Simulation summary

When lanthanum yttrium oxide (LaYO3) [No. 156] is calculated with GGA-PBEsol, the volume of the conventional unit cell is 73.13 Å³ and the number of formula units Z is 1.
We ran r²SCAN on CuMnAsS4 [Imma] and found that its volume of the conventional unit cell is 506.8 Å³ and its number of formula units Z is 4.